Q: What does DFT (r2SCAN) give for GaPd₂Sr₂ (space group C2/c, No. 15)?
A: The ħω_p (intraband, unscreened) is 2.57 eV, the minimum unscreened plasma energy over polarizations is 1.86 eV, the lowest plasmon frequency is 7.17 eV, the plasmonic quality factor −ε_1/ε_2 at 633 nm is 0.51, the solar absorptance of an opaque sample is 40 % and the T_vis of a 10 nm film is 38 %.

Task: estimate the r2SCAN + spin-orbit coupling result for electrons as charge carriers in SnZnCu₂S₄ (space group P4̄2m, No. 111) (remark: The undoped crystal's own electrons and holes change the coefficient by 10 μV/K or more up to 10¹⁸ per cm³ at 300 K, up to 10¹⁹ at 600 K and up to 10²⁰ at 900 K, and the second set's often at heavier doping and lower temperature too. Those values hang on the gap, and on giving electrons and holes the same relaxation time. r2SCAN usually makes a gap too narrow. HSE06 gives these bands a gap of 0.98 eV).
Answer: S (300 K, doping 1e+18 cm⁻³) -301 μV/K, S (300 K, doping 1e+19 cm⁻³) -170 μV/K and S (300 K, doping 1e+20 cm⁻³) -56 μV/K

Task: estimate the hybrid DFT (HSE06) result for orthorhombic InYO₃ (+1.6% biaxial strain in the (010) plane, other dimensions held).
Answer: calculated lowest direct band-gap energy E_dir 4.038 eV

Task: estimate the hybrid DFT (HSE06) result for a (201̄)-oriented surface of VCrCa₂O₇ (space group Cm, No. 8) (outermost layer O, subsurface 2 O, from the bulk band edges).
Answer: E_vac − E_CBM 4.6 eV

Q: What does DFT (r2SCAN) give for stannite-type ZnCu₂SiS₄?
A: The effective LO phonon energy ħω_LO is 39 meV.

Q: What does r2SCAN+rVV10 give for Na2TlRhCl6 (space group R3)?
A: The principal component of the electric field gradient at the thallium site is 2.35 ×10²¹ V/m², the quadrupole asymmetry parameter for thallium is 0.00, the principal component of the electric field gradient at the rhodium site is 0.144 ×10²¹ V/m² and the quadrupole asymmetry parameter for rhodium is 0.00.

Task: estimate the DFT (r2SCAN) result for SnCu₅ (space group R32, No. 155).
Answer: lowest optical-branch frequency at the BZ center (negative for an imaginary mode) 78.76 cm^-1

Q: What does DFT (r2SCAN) give for RhMo (space group P4/mmm, No. 123) (-2.4% biaxial strain in the (001) plane)?
A: The V/N is 14 Å³ per atom.

Q: What does DFT (r2SCAN) give for CaAg4Ge2 (space group Cmmm) (remark: metallic, and in good metals electrons carry most of the heat)?
A: The B/G ratio is 2.83, the P-wave velocity V_P is 3.91 km/s, the speed of sound (transverse waves) is 1.92 km/s, the average acoustic velocity is 2.15 km/s, the T_D is 238 K and the theoretical minimum κ_L is 0.59 W/(m·K).

Q: What does DFT (r2SCAN) give for Ta2Si on Si(001), with segregated La?
A: The interfacial energy γ is 1.02 J m-2.

Q: What does r2SCAN+rVV10 give for CaAcPTe (space group R3m)?
A: The m_h* (ab plane) is 0.82 m₀ and the c-axis hole mass m_h,c is 0.69 m₀.

Q: What does DFT (r2SCAN) give for ScTi2NbN4 (space group P2/m)?
A: The 400–700 nm absorption cross section per volume of a sphere in water in the small-particle limit is 45 μm²/μm³ and the 700–1350 nm absorption cross section per volume of a sphere in water in the small-particle limit is 2.0 μm²/μm³.

Q: What does PBEsol + spin-orbit coupling give for AgHf (space group P4/nmm, No. 129)?
A: The temperature coefficient of resistance (TCR) at 300 K is 0.35 % per K, the electrical resistivity at 77 K is 2.9 micro-ohm cm, the ρ_wire (8 nm, 300 K, best of three axes) is 27 micro-ohm cm, the current-weighted average electron MFP ⟨ℓ⟩ at 300 K is 9.1 nm, the Drude lifetime τ_D at T = 300 K is 16 fs and the electronic thermal conductivity LσT at 300 K (Wiedemann–Franz) is 49 W/(m·K).

Task: estimate the DFT (PBEsol) result for a neutral Siᵢ center in MoSiC₂ (space group R3m, No. 160) (28-atom cell) (remark: doubtful: the average over energy may be far from the value at the Fermi level itself, and can even change the other way).
Answer: DOS within ~0.4 eV of E_F 0.458 states/eV per atom

Task: estimate the DFT (r2SCAN) result for Bi₆O₈F (space group R3̄, No. 148).
Answer: Bader volume averaged over Bi sites 21.0 Å³, Bader volume averaged over O sites 14.3 Å³ and Bader volume averaged over F sites 15.2 Å³

Q: What does r2SCAN+rVV10 with HSE06 band edges give for a Sn_{Sb} center in BaSb₂Se₄ (space group P2₁/c, No. 14) (site 4e at 0.4 0.03 0.59, in the growth that favours it most) (remark: further charges may be stable)?
A: The energy of defect formation with the Fermi level at the gap centre is 0.00 eV.

Task: estimate the DFT (r2SCAN) result for Cu₄Pd₈Y (space group I4/mmm, No. 139).
Answer: modulus of rigidity (G) 53.2 GPa, E-modulus 144 GPa, Poisson's ratio (μ) 0.35, theoretical density 10.3 g/cm³, bulk modulus 162 GPa and universal anisotropy 0.11

Q: What does DFT (r2SCAN) give for Y6RuSn2 (space group P-62m)?
A: The formation energy is -0.6 eV per atom.

Task: estimate the the RPA on formation and cohesion (on r2SCAN's orbitals) result for Cu₃LiSi (space group Cmcm, No. 63).
Answer: RPA cohesive energy 3.26 eV per atom and formation energy in the random phase approximation -0.13 eV per atom

Q: What does DFT (r2SCAN) give for Rh₆TaV (space group P4/mmm, No. 123)?
A: The formation energy is -0.5 eV per atom.

Q: What does r2SCAN+rVV10 give for CsGdCdTe3 (space group Cmcm)?
A: The B/G ratio is 1.53, the P-wave velocity V_P is 2.62 km/s, the speed of sound (transverse waves) is 1.55 km/s, the average acoustic velocity is 1.72 km/s, the T_D is 153 K and the theoretical minimum κ_L is 0.29 W/(m·K).

Task: estimate the r2SCAN+rVV10 result for WTlNaS₄ (space group P2₁/m, No. 11).
Answer: conduction-band density-of-states effective mass 1.4 m₀, effective DOS N_c (T = 300 K) 4.1e+19 cm⁻³, ΔE to next CB 0.20 eV, hole mass 1.5 m₀, m*_DOS,h 3.9 m₀ and effective DOS N_v (T = 300 K) 1.9e+20 cm⁻³

Task: estimate the r2SCAN+rVV10 result for Ti₂CrS₆ (space group C2/m, No. 12) (at 600 K).
Answer: median speed of heat-carrying phonons along the highest-κ direction 3.3 km/s and τ_median of heat carriers along the axis of largest κ 7.3 ps

Task: estimate the DFT (r2SCAN) result for Zr2CuSi2 (space group C2/m) (remark: metallic, and in good metals electrons carry most of the heat).
Answer: B/G ratio 1.56, P-wave velocity V_P 6.80 km/s, speed of sound (transverse waves) 3.99 km/s, average acoustic velocity 4.43 km/s, T_D 519 K and theoretical minimum κ_L 1.3 W/(m·K)